SrP3 (C2/m, No. 12) by r2SCAN meta-GGA => lowest Γ-point phonon frequency excluding acoustic modes (imaginary reported as negative) 77.75 cm^-1
InGa4N5 (I-4m2, No. 119) by HSE06 hybrid DFT => lowest Γ-point phonon frequency excluding acoustic modes (imaginary reported as negative) 102.0 cm^-1
ScZrSnC (P-3m1, No. 164) by GGA-PBEsol => lowest Γ-point phonon frequency excluding acoustic modes (imaginary reported as negative) 64.50 cm^-1, c-axis resistivity due to electron-phonon scattering at 300 K 102.3 micro-ohm cm
MgO2 (Pa-3, No. 205) by HISS => lowest Γ-point phonon frequency excluding acoustic modes (imaginary reported as negative) 232.6 cm^-1
SiGeO4 (P1, No. 1), at p = 4 GPa by rigid-ion Morse (force field) => lowest Γ-point phonon frequency excluding acoustic modes (imaginary reported as negative) 88.79 cm^-1
CsRbOsO4 (I-4, No. 82) by r2SCAN meta-GGA => lowest Γ-point phonon frequency excluding acoustic modes (imaginary reported as negative) 48.50 cm^-1, average high-frequency dielectric constant 2.376, isotropically averaged refractive index n(λ → ∞) 1.541
TaCu2In (Fm-3m, No. 225), +1% (110) biaxial strain by r2SCAN meta-GGA => lowest Γ-point phonon frequency excluding acoustic modes (imaginary reported as negative) 130.8 cm^-1
MnAu2 (Immm) by HSE06 hybrid DFT => lowest Γ-point phonon frequency excluding acoustic modes (imaginary reported as negative) 97.37 cm^-1
AcScTeO6 (P312, No. 149) by r2SCAN meta-GGA => lowest Γ-point phonon frequency excluding acoustic modes (imaginary reported as negative) 94.02 cm^-1
BaC2N2Se2 (C2/c, No. 15) by PET-OMat-S (machine-learned potential) => lowest Γ-point phonon frequency excluding acoustic modes (imaginary reported as negative) 14.45 cm^-1
In2AlNP2 (I-4m2, No. 119) by GGA-PBEsol => lowest Γ-point phonon frequency excluding acoustic modes (imaginary reported as negative) 90.03 cm^-1, isotropic average of the lattice thermal conductivity tensor at 300 K 22.46 W m-1 K-1, basal-plane (⊥ c) lattice thermal conductivity at T = 300 K 25.54 W m-1 K-1, average lattice thermal conductivity of the isotopically pure crystal at 300 K 22.50 W m-1 K-1
Pb2LaTaO6 (C2/m) by MACE-MPA-0 (machine-learned potential) => lowest Γ-point phonon frequency excluding acoustic modes (imaginary reported as negative) -47.11 cm^-1
MgZn4Se5 (I-4m2, No. 119) by r2SCAN+D4 => lowest Γ-point phonon frequency excluding acoustic modes (imaginary reported as negative) 48.85 cm^-1, average high-frequency dielectric constant 5.885, isotropically averaged refractive index n(λ → ∞) 2.426, n_e − n_o -0.026
Ca2CuO3 (Immm, No. 71), uniaxial strain ε = +0.5% along [001] by HSE06 hybrid DFT => lowest Γ-point phonon frequency excluding acoustic modes (imaginary reported as negative) 161.3 cm^-1
YCd2SbO6 (R3, No. 146), [0001]–[11-20] shear strain: +0.75% by GGA-PBEsol => lowest Γ-point phonon frequency excluding acoustic modes (imaginary reported as negative) 86.55 cm^-1
Pt5Ag3 (Cmmm, No. 65) by HSE06 hybrid DFT => lowest Γ-point phonon frequency excluding acoustic modes (imaginary reported as negative) 74.20 cm^-1